Computed values

GGA-PBEsol predicts that Cs4CrSiBr12 (R-3m, rhombohedral) (remark: another spin order may be lower) has a total magnetic moment per formula unit of 2.16 μB.
r2SCAN+rVV10 gives HgCd4Ga2Se8 (P2, monoclinic) a total magnetic moment per formula unit of 0.00 μB.